DFT results

film of MgBr2(0001) on CdTe(110) by r2SCAN+rVV10 → W_sep 0.133 J/m², minimum interfacial distance 3.70 Å, dipole potential step across the interface -0.0805 eV
Sc0.375Lu0.625VO4 (I41/amd), disordered solid solution by DFT-r2SCAN → ΔHf -3.2 eV per atom
Ni1 S2 (R-3m) by r2SCAN+rVV10 → real part of the relative permittivity at 633 nm 3.1, imaginary dielectric function ε2(633 nm) 25
SbSe (Imm2), holes by HSE06 with spin–orbit coupling → (S²σ/τ)_max at T = 600 K subject to abs(S) ≥ 100 μV/K 26 ×10¹⁰ W/(m K² s), (S²σ/τ)_max at T = 900 K subject to abs(S) ≥ 100 μV/K 68 ×10¹⁰ W/(m K² s)
Cs1 O12 Se2 Ta3 (P-3m1), vacancy on the tantalum sublattice, 2d position, fractional coordinates 1/3, 2/3, 0.3 by r2SCAN with HSE06 band edges → unpaired electron count at charge +3 2, unpaired electron count at charge -5 0.00
LiMo2SbO8 (C2/c) by r2SCAN shifted to the HSE06 gap → refractive index n for 589 nm light polarised at 29° to the c axis 2.29, refractive index along the b axis at 589 nm 2.51, n(589 nm) at 18° from the a axis 2.54
PdAu2Ga6 (Immm) by DFT-r2SCAN → volume-normalized absorption cross section of a small nanosphere in water (400–700 nm) 12 μm²/μm³, volume-normalized absorption cross section of a small nanosphere in water (700–1350 nm) 3.3 μm²/μm³
LiCu2BiS4 (I-42m), +0.75% biaxial strain in the (001) plane by DFT (LDA) → DOS near EF (about ±0.2 eV) 0.451 states/eV per atom
As3 La8 Se4 Te1 (R-3m) by r2SCAN+rVV10 → interband imaginary permittivity ε″ at 3 eV 4.5, interband imaginary permittivity ε″ at 5 eV 8.1
Hf2 Mo1 Pd1 (P4/mmm) by DFT-r2SCAN → plasma energy ħω_p 4.70 eV, root-mean-square Fermi velocity 5.00 ×10⁵ m/s, ρλ 12.1 ×10⁻¹⁶ Ω m², smallest intraband plasma frequency 4.07 eV, largest principal plasma frequency 4.99 eV, product of bulk resistivity and mean free path (ρ0λ) along the optimal axis 10.5 ×10⁻¹⁶ Ω m²
Ba2 Cl1 N1 (R-3m), free carriers (electrons) by HSE06 with spin–orbit coupling → max. power factor/τ (T = 300 K) 11 ×10¹⁰ W/(m K² s), max. power factor/τ (T = 600 K) 31 ×10¹⁰ W/(m K² s), max. power factor/τ (T = 900 K) 56 ×10¹⁰ W/(m K² s)
Al3 La12 Y1 (P4/mmm) by DFT-r2SCAN (remark: metallic, and in good metals electrons carry most of the heat) → Pugh's ductility index (B/G) 1.75, longitudinal sound velocity vL 3.24 km/s, sound velocity vT (shear mode) 1.84 km/s, Debye velocity 2.05 km/s, characteristic Debye temperature Θ 192 K, minimum lattice thermal conductivity 0.38 W/m-K
LiTaO2 (P63/mmc) by DFT-r2SCAN → minimum optical phonon frequency ω_min at the Γ point (imaginary modes negative) 54.54 cm^-1, orientationally averaged electronic relative permittivity εr,∞ 7.369, long-wavelength index of refraction (isotropic average) 2.715, Δn (ne − no) -1.156
Cmcm Al2TiO5(010) on F-43m GaSb(110) by r2SCAN+rVV10 → W_sep 0.438 J/m², minimum interfacial distance 1.95 Å, dipole potential step across the interface 0.403 eV
Ir1 Mg2 Sr1 (Cmcm) by DFT-r2SCAN → modulus of rigidity (G) 27.8 GPa, Young's modulus E 69.7 GPa, ν 0.25, theoretical density 5.64 g/cm3, incompressibility K 45.6 GPa, universal anisotropy index A^U 0.42
Au2 N2 Sr5 (C2/m) by r2SCAN+rVV10 (remark: metallic, and in good metals electrons carry most of the heat) → Pugh's ductility index (B/G) 2.44, longitudinal sound velocity vL 3.11 km/s, sound velocity vT (shear mode) 1.60 km/s, Debye velocity 1.79 km/s, characteristic Debye temperature Θ 174 K, minimum lattice thermal conductivity 0.37 W/m-K